Simulation summary

Ga1 In1 O4 Zn1 in Cmcm, Mn$_\text{Zn}$ center by r²SCAN with HSE06 band edges -> zero phonon line (hole capture at charge 0) 1.51 eV
Ba2 O16 Zr7 in R$\bar{3}$, Zr$_\text{Ba}$ center by r²SCAN with HSE06 band edges (remark: further charges may be stable) -> zero phonon line (hole capture at charge +1) 4.46 eV, relaxation energy (hole capture at charge +1) 1.01 eV, mean phonon energy (hole capture at charge +1) 59 meV, lower bound on the Huang Rhys factor (hole capture at charge +1) 17.1, classical barrier to nonradiative capture (hole capture at charge +1) 2.94 eV, emission peak if radiative (hole capture at charge +1) 3.45 eV
PdSeO3 in P21/m, interstitial Li by r²SCAN+rVV10 with HSE06 band edges -> zero phonon line (hole capture at charge 0) 1.97 eV, relaxation energy (hole capture at charge 0) 0.19 eV, mean phonon energy (hole capture at charge 0) 55 meV, lower bound on the Huang Rhys factor (hole capture at charge 0) 3.5, classical barrier to nonradiative capture (hole capture at charge 0) 4.15 eV, emission peak if radiative (hole capture at charge 0) 1.78 eV
M-LiTa$_{3}$O$_{8}$, C$_\text{O}$ center, Wyckoff position 8f (0.12, 0.32, 0.08) by r²SCAN with HSE06 band edges -> zero phonon line (hole capture at charge +2) 2.56 eV, relaxation energy (hole capture at charge +2) 1.22 eV, mean phonon energy (hole capture at charge +2) 99 meV, classical barrier to nonradiative capture (hole capture at charge +2) 0.37 eV, emission peak if radiative (hole capture at charge +2) 1.34 eV, emission width at 300 K (hole capture at charge +2) 0.83 eV
La1 Mg2 N4 Nb1 in Pmn2$_{1}$, V$_\text{Nb}$ center by r²SCAN with HSE06 band edges (remark: further charges may be stable) -> zero phonon line (electron capture at charge +3) 1.92 eV, relaxation energy (electron capture at charge +3) 0.91 eV, emission peak if radiative (electron capture at charge +3) 1.02 eV, emission width at 300 K (electron capture at charge +3) 0.54 eV
Ba4 O10 Ti3 in Fmm2, Fe$_\text{Ti}$ center, 8c lattice site at (0, 0.14, 0.49) in reduced coordinates by r²SCAN with HSE06 band edges -> zero phonon line (electron capture at charge 0) 2.32 eV, relaxation energy (electron capture at charge 0) 1.20 eV, mean phonon energy (electron capture at charge 0) 70 meV, lower bound on the Huang Rhys factor (electron capture at charge 0) 17.1
I2 O1 Ta1 in C2/m, Cl$_\text{O}$ center by r²SCAN+rVV10 with HSE06 band edges (remark: further charges may be stable) -> zero phonon line (hole capture at charge 0) 1.35 eV, relaxation energy (hole capture at charge 0) 0.26 eV, mean phonon energy (hole capture at charge 0) 23 meV, lower bound on the Huang Rhys factor (hole capture at charge 0) 11.2, emission peak if radiative (hole capture at charge 0) 1.09 eV
BaCu6Ge2S8 in Pbcm, Ge on Cu's site, site 8e at 0.44 0.59 0.55 by r²SCAN with HSE06 band edges -> zero phonon line (electron capture at charge +1) 1.05 eV, relaxation energy (electron capture at charge +1) 0.38 eV, mean phonon energy (electron capture at charge +1) 17 meV, lower bound on the Huang Rhys factor (electron capture at charge +1) 21.9, classical barrier to nonradiative capture (electron capture at charge +1) 0.29 eV, emission peak if radiative (electron capture at charge +1) 0.66 eV